Task: estimate the DFT (PBE) result for wurtzite BeTe (space group P63mc).
Answer: computed min. direct gap 2.965 eV
In experiments on BeTe (F-43m), the smallest direct gap is 4.1 eV (298 K).